Li2MnF6 [Cmmm, no. 65] / PET-OMat-S (machine-learned potential) / unit cell volume (36 atoms) 416.3 Å³ / volume per atom 11.56 Å³
Cs2Au2TeS [Pmm2] / DFT (r2SCAN) / unit cell volume 230.8 Å³ / number of atoms in the cell 6 / volume per atom 38.47 Å³
AuInSb2 [P4mm, no. 99] / HISS+SOC / cell volume V (Z = 1) 96.51 Å³ / volume per atom 24.13 Å³
AlB2-type ZrB2 / DFT (LDA) / unit cell volume (3 atoms) 29.69 Å³ / volume per atom 9.896 Å³